DFT results

PBEsol+DMFT gives Pd2Te (P63/mmc, #194) a maximum long-time d-shell magnetic moment in the paramagnetic phase of 0.029 Bohr magnetons, a largest unscreened (instantaneous) d-shell local moment of 0.709 Bohr magnetons and a quasiparticle mass enhancement factor m*/mb of 1.042. PBEsol+DMFT gives FeO2 (P42nm) (+1.6% uniaxial strain along [100], other dimensions held) a maximum long-time d-shell magnetic moment in the paramagnetic phase of 2.094 Bohr magnetons and a largest unscreened (instantaneous) d-shell local moment of 2.506 Bohr magnetons.